Formula  Symmetry  System  Functional  Atomic volume [Å^3/atom]
palladium platinum antimonide (Pd5PtSb2)  Pbam  -  PBEsol  16.0
zinc antimonide (Zn3Sb2)  C2/m  (010) biaxial strain, ε = +1.2%  r²SCAN  25.8
FeNiSi  P63/mmc  -  r²SCAN  11.2
thallium gold oxide (TlAu3O6)  C2/m  -  r²SCAN+rVV10  14.1
Ca2Sc2O5  P4/mmm  -  r²SCAN+rVV10  13.5
Y2TiMoCSi2  Cm  -  HSE12+SOC  17.7
strontium nickel zinc arsenide (Sr2Ni4ZnAs3)  P-4m2  -  r²SCAN  17.0
nickel platinum boride (NiPt3B2)  C2/m  -  r²SCAN  12.1
iron iridium silicide (Fe3IrSi4)  R3  -  PBEsol  11.4
Au2In intermetallic  I4/mcm  -  r²SCAN+D3(BJ)-ATM  20.6
Cr7Sn intermetallic  Pm-3  -  TM  12.5
cesium lithium osmium oxide (CsLiOsO4)  I-4  -  r²SCAN  21.3
ordered ZrGe0.5Si0.5O4  C2/m  -  r²SCAN  10.7
ordered PbSnS0.5Se1.5  Pmm2  +1.5% uniaxial deformation along [010]  PBEsol  27.0
Ca6MgAl intermetallic  I4/mmm  -  r²SCAN  35.4
palladium tin bismuth phosphide (Pd7SnBi2P2)  I4/mmm  -  r²SCAN  19.1